* Bi2 O3 [Pbcn, no. 60]: r²SCANh heat of formation -1.20 eV atom⁻¹ [measured: Bi2 O3 (P21/c): formation enthalpy -137.8 kcal/mol]
* Y2Ag2Mg2Ga [Cm]: r2SCAN meta-GGA heat of formation -0.32 eV atom⁻¹